compound, symmetry, theory, result
K2SeCl4, #139, r2SCAN+rVV10, electron mass (in the ab plane) 0.57 m_e; electron mass (along c) 13 m_e
C4H4ClN3, #64, r2SCAN+rVV10, electron mass (along b) 1.5 m_e; electron mass (along a) 1.6 m_e; electron mass (along c) 4.3 m_e
Cs3Pb2US6, C2/m, r2SCAN+rVV10, electron mass (at 10° from [10−1]) 3.4 m_e; electron mass (at 17° from [101]) 5.9 m_e; electron mass (along b) 8.2 m_e
Rb2SnI3Br, #71, r2SCAN+rVV10, electron mass (along b) 0.054 m_e; electron mass (along a) 1.0 m_e
CuCoGaF6, #163, r2SCAN+U, electron mass (in the ab plane) 0.52 m_e; electron mass (along c) 0.59 m_e
Sr2SnO4, Cmce, r2SCAN meta-GGA, electron mass (along c) 0.37 m_e; electron mass (along a) 0.37 m_e; electron mass (along b) 0.51 m_e
C13H10I2N2O, C2/c, r2SCAN+rVV10, electron mass (at 29° from the normal to the ab plane) 1.2 m_e; electron mass (along b) 3.1 m_e; electron mass (at 11° from [10−1]) 3.9 m_e
KH5, Imm2, r2SCAN meta-GGA, electron mass (along c) 0.42 m_e; electron mass (along a) 0.52 m_e; electron mass (along b) 0.85 m_e
BaCuPS4, #82, r2SCAN+rVV10, electron mass (in the ab plane) 1.9 m_e; electron mass (along c) 2.2 m_e
CeUO5, C2/c, r2SCAN meta-GGA, electron mass (along c) 28 m_e; electron mass (along b) 29 m_e
C6H8Cl2N4O8, #14, r2SCAN+rVV10, electron mass (at 3° from a) 5.5 m_e; electron mass (at 3° from the normal to the ab plane) 46 m_e
Rb2KTlCl6, #14, r2SCAN+rVV10, electron mass (along b) 1.2 m_e; electron mass (at 8° from the normal to the ab plane) 1.3 m_e; electron mass (at 8° from a) 1.7 m_e